VW (space group Cmmm) | Eliashberg theory (on r2SCAN's linear response, with PBEsol's spin-orbit correction) | r2SCAN electronic specific heat coefficient γ, including any spin-orbit correction 6.99 mJ/(mol K²) | anisotropic Migdal–Eliashberg critical temperature T<sub>c</sub> (r²SCAN, SOC-corrected where applicable) 1.3 K | electron-phonon coupling strength from r²SCAN with any correction for spin-orbit interaction 0.48 | r2SCAN superconducting transition temperature from isotropic Eliashberg theory including any spin-orbit correction 1.1 K | clean-limit λ<sub>L</sub> (r2SCAN, SOC-corrected where applicable) 35 nm | intrinsic coherence length ξ<sub>0</sub> (r²SCAN, SOC-corrected where applicable) 429 nm
CaCoNi3O8 (space group R-3m) | DFT-r2SCAN | formation energy -1.44 eV atom⁻¹
KBe<sub>2</sub>B<sub>3</sub>O<sub>7</sub> (space group C2/c), absolute temperature 300 K | DFT-r2SCAN | volumetric heat capacity at constant volume 2.14 MJ/(m³ K)
zinc hexafluorosilicate (ZnSiF<sub>6</sub>) (space group R-3), temperature: 300, mass of: Zn, mass: 24.3 | Boltzmann equation in r2SCAN, with Zn's mass set to 24.3 | average lattice thermal conductivity at 300 K (BTE, r2SCAN) with the atomic mass of one element changed 6.78 W/m·K | lattice thermal conductivity along the most conductive direction at 300 K (BTE, r2SCAN, atomic mass of one element changed) 7.94 W/m·K | lattice thermal conductivity along the least conductive direction at 300 K (BTE, r2SCAN, one element's atomic mass modified) 6.20 W/m·K | κ<sub>L</sub>,max/κ<sub>L</sub>,min at 300 K (r²SCAN, BTE, mass of one element modified) 1.28 | isotopically pure average lattice thermal conductivity at 300 K (r2SCAN, BTE, one element's mass changed) 6.80 W/m·K | mean fractional linewidth ⟨Γ/ω⟩ at T = 300 K from the phonon BTE (r2SCAN, one element assigned a different mass) 2.08 %
Ca<sub>3</sub>MgIn (space group Cmcm) | DFT-r2SCAN | NN Ca–Mg separation 3.33 Å | NN Ca–In separation 3.34 Å
Hf<sub>4</sub>Bi<sub>2</sub>AsP (space group P-3m1) | DFT-r2SCAN | mean imaginary dielectric constant ε₂ due to interband transitions at wavelengths of 800 to 2500 nm 35
bismuth pyrotitanate (Bi<sub>2</sub>Ti<sub>2</sub>O<sub>7</sub>) (space group C2/m), O monovacancy, crystallographic position 8j, x/a = 0.23, y/b = 0.33, z/c = 0.74 | DFT-HSE06 | (2+/0) level relative to the valence band maximum 3.06 eV | (2+/0) level's depth below the conduction band minimum 0.80 eV | (0/−) level relative to the valence band maximum 3.36 eV | (0/−) level's depth below the conduction band minimum 0.50 eV | (−/2−) level relative to the valence band maximum 3.70 eV | (−/2−) level's depth below the conduction band minimum 0.15 eV
Ca<sub>2</sub>FeAgO<sub>6</sub> (space group R-3) | DFT-PBEsol | ρ<sub>calc</sub> 5.018 g/cc | mean nearest-neighbour distance 1.964 Å | length of lattice vector a 5.521 Å | unit cell dimension c 12.78 Å | average Ca-site bond length (9 nearest neighbors) 2.565 Å
Sc5Cu2 (space group C2/c), (11-1) surface | DFT-r2SCAN | work function φ 3.03 eV
Ca3ZnAl4O10 (space group Pca21) | DFT-r2SCAN | largest squared electromechanical coupling factor for thickness-shear vibration 0.2 % | maximum effective transverse piezoelectric stress constant of a clamped thin film 0.14 C m⁻² | energy harvesting figure of merit in the optimum orientation 0.22 GPa
interface between Cr(110) and BaO(001) | r2SCAN+rVV10 with HSE06 band edges | φ<sub>Bn</sub> 0.26 eV
glassy Hf<sub>0.58</sub>Sr<sub>0.42</sub>O<sub>0.87</sub>N<sub>0.47</sub> | r2SCAN+rVV10 (remark: a learned potential made the glass) | density d 7.28 g/cc
NbRh (space group P2/m), (10-1) surface, ending in half a plane of Rh over Nb | DFT-r2SCAN | average surface energy 2.49 J/m^2 | mean tensile surface stress averaged over in-plane directions 1.9 N/m
TaPt6Al (space group P4/mmm) | DFT-r2SCAN | average volume of tantalum atoms by Bader partitioning 11.4 Å³ | average volume of platinum atoms by Bader partitioning 17.4 Å³ | average volume of aluminum atoms by Bader partitioning 5.8 Å³
PdGaSn (space group Pnma) | DFT-r2SCAN | modulus of the gallium nuclear quadrupole coupling e²Qq/h 35.2 MHz | highest ν<sub>NQR</sub>(Ga) 18.9 MHz | V<sub>zz</sub> at the Sn nucleus -8.28 ×10²¹ V/m² | EFG asymmetry parameter η at the Sn site 0.24
glassy Ta<sub>2</sub>O<sub>5</sub>-Al<sub>2</sub>O<sub>3</sub>-La<sub>2</sub>O<sub>3</sub> (molar ratio 63:24:13) | r2SCAN+rVV10 (remark: a learned potential made the glass) | minimum thermal conductivity at 300 K (Cahill-Pohl model) 0.80 W/m·K | high-temperature minimum thermal conductivity (Cahill model) 0.87 W/m·K | longitudinal speed of sound 4.23 km s⁻¹ | transverse acoustic velocity 2.33 km s⁻¹
AuSbS (space group P2<sub>1</sub>3) | DFT-r2SCAN | interband contribution to ε<sub>2</sub> at 0.5 eV 26 | interband contribution to ε<sub>2</sub> at 0.75 eV 25 | interband contribution to ε<sub>2</sub> at 1 eV 36 | interband contribution to ε<sub>2</sub> at 1.25 eV 25 | interband contribution to ε<sub>2</sub> at 1.5 eV 24 | interband contribution to ε<sub>2</sub> at 2 eV 11
terbium oxytelluride (Tb<sub>2</sub>O<sub>2</sub>Te) (space group I4/mmm) | DFT-r2SCAN | V<sub>zz</sub> at the O nucleus 0.79 ×10²¹ V/m² | EFG asymmetry parameter η at the O site 0.00 | modulus of the oxygen nuclear quadrupole coupling e²Qq/h 0.487 MHz | highest ν<sub>NQR</sub>(O) 0.146 MHz
Ba6Sb2PBr3 (space group C2/m) | r2SCAN+rVV10 | Ba 5p PDOS per atom integrated over occupied states 6.0 | mean energy of the filled barium 5p states measured from the valence band edge -13.21 eV | Sb 5s PDOS per atom integrated over occupied states 1.8 | mean energy of the filled antimony 5s states measured from the valence band edge -7.27 eV | Sb 5p PDOS per atom integrated over occupied states 5.0 | mean energy of the filled antimony 5p states measured from the valence band edge -0.43 eV
amorphous B53Ca20Si18Al9 oxide | r2SCAN+rVV10 (remark: a learned potential made the glass) | harmonic specific heat at 100 K 0.311 kJ/(kg K) | harmonic specific heat at 150 K 0.468 kJ/(kg K) | harmonic specific heat at 200 K 0.600 kJ/(kg K) | harmonic specific heat at 250 K 0.711 kJ/(kg K) | harmonic specific heat at 300 K 0.804 kJ/(kg K) | harmonic specific heat at 400 K 0.950 kJ/(kg K)
Sm<sub>2</sub>Co<sub>5</sub>Ga<sub>2</sub> (space group R-3m) | DFT-r2SCAN | density of states at the Fermi level 0.56 per eV per atom
Y<sub>2</sub>MgPd<sub>4</sub>Ge<sub>3</sub> (space group P-4m2) | DFT-r2SCAN (remark: metallic, and in good metals electrons carry most of the heat) | K/G 3.86 | longitudinal sound velocity 4.51 km s⁻¹ | shear wave velocity 1.98 km s⁻¹ | average speed of sound 2.24 km s⁻¹ | characteristic Debye temperature Θ 252 K | theoretical minimum κ<sub>L</sub> 0.67 W/m·K
NbSe<sub>2</sub>ICl (space group P-1) | r2SCAN+rVV10 | hole effective mass along a direction 17° from [1−11] 2.2 mₑ | hole effective mass along a direction 5° from [1−1−1] 2.6 mₑ | hole effective mass along a direction 4° from [11−1] 6.2 mₑ
Rh2O3(II)-type gallium oxide (010) surface, film 7.5 angstroms in thickness | DFT-r2SCAN | γ<sub>surf</sub> 1.73 J/m^2
Ce3Ni2B2N3 (space group I4/mmm) | DFT-r2SCAN | magnetic moment per atom 0.18 Bohr magnetons per atom
Cs<sub>2</sub>RbRuF<sub>6</sub> (space group Fm-3m) | DFT-r2SCAN | magnetic moment per atom 0.10 Bohr magnetons per atom
glassy Ta<sub>2</sub>O<sub>5</sub>-SiO<sub>2</sub> (molar ratio 56.2:43.8) | r2SCAN+rVV10 (remark: a learned potential made the glass) | volumetric mass density 5.972 g/cc | E 79.695 GPa | average cation CN 5.104 | bond length averaged over all bonds 1.871 Å | formation energy -2.994 eV atom⁻¹
Fr<sub>2</sub>NpBr<sub>6</sub> (space group Fm-3m) | r2SCAN+U | energy above the ground-state hull 0.0 meV atom⁻¹ | ρ<sub>calc</sub> 5.35 g/cc
BN (space group P3m1), (11-21) surface | r2SCAN+rVV10 (remark: may be polar) | γ<sub>surf</sub> 3.57 J/m^2
SrAgO2 (space group C2/m) | DFT-HSE06 | atomic volume 15.5 Å3/atom
BaZrO<sub>3</sub>(110)/Ge(110) heterojunction, coincidence cell 2 | r2SCAN+rVV10 with HSE06 band edges | VBO (BaZrO<sub>3</sub> − Ge) -3.80 eV | CBO (BaZrO<sub>3</sub> − Ge) 0.211 eV
NbMoS<sub>4</sub> (space group R3m), superlattice, 1/1 stacking | DFT (LDA) | electronic DOS in a window of about ±0.4 eV centered on the Fermi energy 0.380 states/eV per atom